Task: estimate the DFT-r2SCAN result for Pd2PtAuZn (space group Cmcm).
Answer: unit cell volume (20 atoms) 301.3 Å³ and volume per atom 15.06 Å³

Task: estimate the DFT-PBEsol result for NaIBr₂ (space group P6₃/mmc, hexagonal).
Answer: unit cell volume (8 atoms) 297.0 Å³

Q: What does PET-MAD-S 1.6 (machine-learned potential) give for Nb₂ScB₆ (space group P6/mmm, hexagonal)?
A: The unit cell volume is 84.96 Å³ and the number of atoms in the cell is 9.

Q: What does PET-OMat-S (machine-learned potential) give for InBPSb (space group R3m, rhombohedral)?
A: The unit cell volume (hexagonal axes, Z = 3) is 267.5 Å³.